Computed values

Crystal; Space group; Method; Remark; Total spin moment [μB per formula unit]
Sr2CuNiN2; Pmmm; r²SCAN; -; 0.00
Cr2P2O7; C2/m; r²SCAN; other calculations of this phase find no net moment; 8.00
Ni4Ag3; I4/mmm; PBEsol; another spin order may be lower; 2.17
MnBr2; P-3m1; vdW-DF3-opt2; in its own antiferromagnetic order; 0.00
MgGe(BO3)2; R-3; PBE; -; 0.00
FeTaS4; P-6m2; LDA; another spin order may be lower; 1.29
BiCl3; Cmcm; HSE06+D3; -; 0.00
KSbI4; C2/m; HSE06+D3; -; 0.00
HfZr5Pd6; C2/m; r²SCAN; -; 0.46
KSiF5; R3m; r²SCAN; -; 0.00
BaV2O5; C2/m; r²SCAN; another spin order may be lower; 2.0
VPbGe; P3_112; PBEsol; -; 0.35
KNaAl2Se4; P4/mcc; r²SCAN+rVV10; -; 0.00
Li2FeAs2O7; P-1; r²SCAN; another spin order may be lower; 4.00
TlGe3TeI5; P3m1; r²SCAN; -; 0.00
AsTeS3; P2_1/m; LDA; -; 0.00